Compound; Space group; Case; Theory; Remark; Result
CsAsS; C2/m; -; r²SCAN+rVV10; -; "As–S nearest-neighbor distance 2.18 Å; Cs–S nearest-neighbor distance 3.46 Å"
monoclinic K2TlGaBr4; P2/m; -; HSE06 hybrid DFT; -; calculated VBM–CBM gap 3.90 eV
monoclinic Cs2CdNp2Se6; C2/m; -; r²SCAN+rVV10; -; formation energy -1.42 eV atom⁻¹
tetragonal Ti2Pt2Zn; P4/mbm; -; r2SCAN meta-GGA; -; DOS at E_F 0.41 per eV per atom
K2AtCl; R-3m; -; r²SCAN+rVV10; -; "V_zz(K) 0.156 ×10²¹ V/m²; EFG asymmetry parameter η at the K site 0.00; unsigned quadrupole coupling constant (QCC) of K 0.228 MHz; highest nuclear quadrupole resonance frequency of potassium 0.114 MHz; V_zz(At) 16.1 ×10²¹ V/m²; EFG asymmetry parameter η at the At site 0.00"
Sc3Ga2N5; I-4m2; -1.2% biaxial strain in the (001) plane; r2SCAN meta-GGA; -; volume 13.1 Å³ per atom
ZnHf4InC2; P-6m2; -; DFT (PBEsol); -; lowest optical-branch frequency at the BZ center (negative for an imaginary mode) 41.27 cm-1
hexagonal Zr6RhP2; P-62m; -; r2SCAN meta-GGA; -; "unscreened plasma energy of the conduction electrons 3.27 eV; minimum unscreened plasma energy over polarizations 2.61 eV; lowest volume plasmon energy E_p 17.79 eV; LSPR quality factor −ε′/ε″ (λ = 633 nm) 0.08; solar energy absorption of an opaque layer 41 %; fraction of daylight transmitted by a 10-nm-thick film 21 %"
tetragonal AgCu2TaSe4; P-42m; free holes; r²SCAN + SOC; -; "max. power factor/τ (T = 300 K) 8.9 ×10¹⁰ W/(m K² s); max. power factor/τ (T = 600 K) 27 ×10¹⁰ W/(m K² s); max. power factor/τ (T = 900 K) 44 ×10¹⁰ W/(m K² s)"
tetragonal GdCo2B2C; I4/mmm; -; r2SCAN meta-GGA; metallic, and in good metals electrons carry most of the heat; "Pugh's ductility index (B/G) 2.16; longitudinal sound velocity v_L 6.18 km s⁻¹; shear wave velocity 3.30 km s⁻¹; average sound velocity 3.69 km s⁻¹; Θ_D 496 K; κ_L,min 1.4 W m-1 K-1"
tetragonal Sr2Rh3PdGa4; P-4m2; -; r2SCAN meta-GGA; -; "modulus of rigidity 32.5 GPa; Young's modulus (Y) 88.3 GPa; Poisson ratio 0.36; crystal density 7.56 g/cm³; bulk modulus B 103 GPa; elastic anisotropy index Aᵁ 0.19"
Ba5Ta4O15(0001) covered by palladium(111), fit 2; -; -; r²SCAN+rVV10; -; "minimum interfacial distance 2.47 Å; interface dipole potential 2.29 eV"
triclinic Sr2ZrVO6; P-1; -; r²SCAN+U; -; "V–O nearest-neighbor distance 1.87 Å; Zr–O nearest-neighbor distance 2.07 Å; Sr–O nearest-neighbor distance 2.61 Å"
cubic CuGaCr4Se8; F-43m; -; r²SCAN + SOC; -; magnetization due to electron spin 0.48 T
cubic ZrNiCuAl; F-43m; -; PET-OMat-S (machine-learned potential); -; lowest optical-branch frequency at the BZ center (negative for an imaginary mode) 120.9 cm-1
tetragonal Li2CdI4; P-42m; -; DFT (PBEsol); -; "lowest optical-branch frequency at the BZ center (negative for an imaginary mode) 39.01 cm-1; average electronic part of the relative permittivity 3.896; zero-frequency electronic refractive index (directional average) 1.974; optical anisotropy Δn (n_e − n_o) -0.005"